Calculated properties

r2SCAN meta-GGA run on Ce4Ge5Si2 (Cm) finished: calculated band gap = 0.00 eV
GGA-PBEsol run on trigonal Zn₂RbCsSbP (P-3m1) finished: calculated band gap = 0.00 eV
HSE06 hybrid DFT run on orthorhombic SnMgCaO₄ (Imma) finished: calculated band gap = 4.22 eV
DFT-LDA run on B19 PtMo, -2.4% biaxial strain in the (010) plane finished: calculated band gap = 0.00 eV
B1WC run on CsRbThSrS4 (P2/m) finished: calculated band gap = 3.23 eV
r2SCAN meta-GGA run on monoclinic Mg₃SeS₂ (Cc) finished: calculated band gap = 3.75 eV
HSE06 hybrid DFT run on triclinic C₁₅H₁₀N₂OS (P-1) finished: calculated band gap = 3.07 eV
HSE06 hybrid DFT run on PdVTe4 (Cm) finished: calculated band gap = 0.00 eV
HSE06 hybrid DFT run on Na5RhO4 (C2/m) finished: calculated band gap = 1.84 eV
r2SCAN meta-GGA run on tetragonal InZn₂Pd₄Ti (P4/mmm) finished: calculated band gap = 0.00 eV
r2SCAN meta-GGA run on tetragonal CoMn₄V₃ (P4/mmm) finished: calculated band gap = 0.00 eV
HSE06 hybrid DFT run on tetragonal CmMnSbO (P4/nmm) finished: calculated band gap = 0.95 eV
HSE06 hybrid DFT run on monoclinic RhRb₂O₄ (C2/m) finished: calculated band gap = 1.62 eV
r²SCANh run on triclinic Ta₃AuLu₁₂O₂₈ (P-1) finished: calculated band gap = 2.41 eV
rev-vdW-DF2 run on orthorhombic Bi₂LaSe (Cmcm) finished: calculated band gap = 0.00 eV
r²SCANh run on trigonal Ca₂BaP₂ (P-3m1), +3% uniaxial strain along [11-20] finished: calculated band gap = 2.24 eV